| formula | space group | functional | result |
|---|---|---|---|
| FeNi$_{5}$ | R32, No. 155 | r2SCAN | cell volume V (hexagonal axes, 18 atoms) 192.8 Å³ |
| LaAgSb$_{2}$ | P4/nmm, No. 129 | vdW-DF3-opt2 | cell volume V 209.6 Å³; number of formula units Z 2; volume per atom 26.20 Å³ |
| GeSiC$_{2}$ | P$\bar{6}$m2, No. 187 | rev-vdW-DF2 | cell volume V 60.25 Å³; number of formula units Z 1 |
| Mn$_{13}$Fe$_{3}$ | P4/mmm, No. 123 | r2SCAN | cell volume V 212.0 Å³; number of formula units Z 1 |
| V (vanadium metal) | Im$\bar{3}$m, No. 229 | LDA | cell volume V (2 atoms) 25.11 Å³ |
| Al$_{2}$HfO$_{5}$ | Cmcm, No. 63 | r2SCAN | cell volume V (32 atoms) 353.3 Å³; volume per atom 11.04 Å³ |
| La$_{2}$Cu$_{2}$SbP | P$\bar{6}$m2, No. 187 | r2SCAN | cell volume V 135.0 Å³; number of formula units Z 1; volume per atom 22.50 Å³ |
| CdZn$_{4}$SSe$_{4}$ | I$\bar{4}$m2, No. 119 | LDA | cell volume V (20 atoms) 444.0 Å³ |